## LaPdAl2 (space group No. 63)
r²SCAN results
elastic constant (C44): 35.9 GPa
elastic constant (C55): 66.7 GPa
elastic constant (C66): 22.5 GPa

## BaCa5 (space group No. 123)
r²SCAN results
elastic constant (C11): 29.3 GPa
elastic constant (C12): 2.9 GPa
elastic constant (C13): 13.7 GPa
elastic constant (C33): 22.0 GPa
elastic constant (C44): 12.3 GPa
elastic constant (C66): 3.2 GPa

## Bi2NiAlO6 (space group No. 146)
r2SCAN+U and HSE06 results
elastic constant (C15): -3.5 GPa

## Ba2SrSb2 (space group No. 164)
r2SCAN+rVV10 results
elastic constant (C11): 48.2 GPa
elastic constant (C12): 27.0 GPa
elastic constant (C13): 18.2 GPa
elastic constant (C33): 45.1 GPa
elastic constant (C44): 16.0 GPa
elastic constant (C14): -5.1 GPa

## YMg2In3 (space group Cmmm)
r²SCAN results
elastic constant (C44): 42.1 GPa
elastic constant (C55): 43.3 GPa
elastic constant (C66): 42.1 GPa

## Ba4SrCa4 (space group No. 139)
r²SCAN results
elastic constant (C11): 24.1 GPa
elastic constant (C12): -0.9 GPa
elastic constant (C13): 9.4 GPa
elastic constant (C33): 15.3 GPa
elastic constant (C44): 10.4 GPa
elastic constant (C66): 1.2 GPa

## Mg2Ru7O18 (space group No. 2)
r²SCAN results
elastic constant (C11): 203 GPa
elastic constant (C12): 66.1 GPa
elastic constant (C13): 83.8 GPa
elastic constant (C22): 227 GPa
elastic constant (C23): 100 GPa
elastic constant (C33): 230 GPa

## Ga4Sn (space group No. 12)
r²SCAN results
elastic constant (C46): -0.7 GPa

## ReNClF5 (space group No. 11)
r2SCAN+rVV10 results
elastic constant (C11): 32.1 GPa
elastic constant (C12): 2.7 GPa
elastic constant (C13): 23.6 GPa
elastic constant (C22): 33.6 GPa
elastic constant (C23): 1.6 GPa
elastic constant (C33): 46.7 GPa

## Au2O3 (space group Fdd2)
r²SCAN results
elastic constant (C44): 48.3 GPa
elastic constant (C55): 36.6 GPa
elastic constant (C66): 66.2 GPa

## K3Cu3Ta2S8 (space group No. 15)
r2SCAN+rVV10 results
elastic constant (C44): 6.6 GPa
elastic constant (C55): 6.3 GPa
elastic constant (C66): 11.8 GPa
elastic constant (C15): -4.8 GPa
elastic constant (C25): -4.5 GPa
elastic constant (C35): -3.3 GPa

## Ti6Ni7Al16 (space group No. 225)
r²SCAN results
elastic constant (C11): 262 GPa
elastic constant (C12): 85.1 GPa
elastic constant (C44): 115 GPa

## FeZr2S4 (space group No. 8)
r²SCAN results
elastic constant (C11): 99.4 GPa
elastic constant (C12): 41.7 GPa
elastic constant (C13): 50.7 GPa
elastic constant (C22): 160 GPa
elastic constant (C23): 31.4 GPa
elastic constant (C33): 129 GPa

## Mo2P (space group No. 11)
r²SCAN results
elastic constant (C46): 1.2 GPa

## Zr4CO (space group Pnc2)
r²SCAN results
elastic constant (C44): 65.1 GPa
elastic constant (C55): 66.4 GPa
elastic constant (C66): 74.1 GPa

## imiterite (Ag2HgS2)
r²SCAN results
elastic constant (C11): 75.0 GPa
elastic constant (C12): 58.8 GPa
elastic constant (C13): 50.2 GPa
elastic constant (C22): 94.7 GPa
elastic constant (C23): 57.7 GPa
elastic constant (C33): 75.0 GPa

## 2H-Si
r²SCAN results
elastic constant (C11): 198 GPa
elastic constant (C12): 52.9 GPa
elastic constant (C13): 35.7 GPa
elastic constant (C33): 226 GPa
elastic constant (C44): 53.6 GPa

## ScAl2B28 (space group No. 1)
r²SCAN results
elastic constant (C11): 421 GPa
elastic constant (C12): 63.8 GPa
elastic constant (C13): 69.1 GPa
elastic constant (C22): 455 GPa
elastic constant (C23): 80.7 GPa
elastic constant (C33): 453 GPa

## Zr5GeSb3 (space group No. 193)
r²SCAN results
elastic constant (C11): 224 GPa
elastic constant (C12): 81.3 GPa
elastic constant (C13): 65.9 GPa
elastic constant (C33): 218 GPa
elastic constant (C44): 65.4 GPa

## Ga3PSe3 (space group No. 31)
r²SCAN results
elastic constant (C11): 115 GPa
elastic constant (C12): 8.8 GPa
elastic constant (C13): 29.1 GPa
elastic constant (C22): 91.0 GPa
elastic constant (C23): 28.2 GPa
elastic constant (C33): 71.0 GPa

## VFeCoNi (space group No. 47)
r²SCAN results
elastic constant (C11): 240 GPa
elastic constant (C12): 129 GPa
elastic constant (C13): 142 GPa
elastic constant (C22): 315 GPa
elastic constant (C23): 153 GPa
elastic constant (C33): 263 GPa

## Zn3WN4 (space group No. 121)
r²SCAN results
elastic constant (C11): 225 GPa
elastic constant (C12): 130 GPa
elastic constant (C13): 133 GPa
elastic constant (C33): 221 GPa
elastic constant (C44): 87.9 GPa
elastic constant (C66): 90.8 GPa

## Sc3PtAu2In3 (space group No. 189)
r²SCAN results
elastic constant (C11): 187 GPa
elastic constant (C12): 84.5 GPa
elastic constant (C13): 90.8 GPa
elastic constant (C33): 108 GPa
elastic constant (C44): 66.1 GPa

## AgZnAl (space group No. 156)
r²SCAN results
elastic constant (C11): 125 GPa
elastic constant (C12): 96.3 GPa
elastic constant (C13): 58.5 GPa
elastic constant (C33): 203 GPa
elastic constant (C44): 27.5 GPa
elastic constant (C14): 6.9 GPa

## Ba3Y2O6 (space group No. 139)
r²SCAN results
elastic constant (C11): 133 GPa
elastic constant (C12): 91.6 GPa
elastic constant (C13): 58.2 GPa
elastic constant (C33): 139 GPa
elastic constant (C44): 35.8 GPa
elastic constant (C66): 61.4 GPa

## C12H8CoN4 (space group C2/c)
r2SCAN+rVV10 results
elastic constant (C11): 212 GPa
elastic constant (C12): 8.4 GPa
elastic constant (C13): 7.6 GPa
elastic constant (C22): 9.2 GPa
elastic constant (C23): 8.3 GPa
elastic constant (C33): 25.8 GPa

## NiAs-type CoAs
r²SCAN results
elastic constant (C11): 236 GPa
elastic constant (C12): 103 GPa
elastic constant (C13): 88.3 GPa
elastic constant (C33): 290 GPa
elastic constant (C44): 105 GPa

## Sc3TiN4 (space group No. 65)
r²SCAN results
elastic constant (C44): 188 GPa
elastic constant (C55): 177 GPa
elastic constant (C66): 189 GPa

## Y4PtCu3 (space group No. 25)
r²SCAN results
elastic constant (C44): 31.2 GPa
elastic constant (C55): 13.5 GPa
elastic constant (C66): 35.5 GPa

## VCuZn (space group No. 107)
r²SCAN results
elastic constant (C11): 194 GPa
elastic constant (C12): 68.3 GPa
elastic constant (C13): 112 GPa
elastic constant (C33): 185 GPa
elastic constant (C44): 115 GPa
elastic constant (C66): 45.7 GPa

## L12 ScAl3 (space group No. 221)
r²SCAN results
elastic constant (C11): 198 GPa
elastic constant (C12): 42.4 GPa
elastic constant (C44): 81.1 GPa

## SrCo2O4 (space group No. 11)
r2SCAN+U results
elastic constant (C44): 44.6 GPa
elastic constant (C55): 81.5 GPa
elastic constant (C66): 97.2 GPa
elastic constant (C15): 0.3 GPa
elastic constant (C25): 0.3 GPa
elastic constant (C35): 0.8 GPa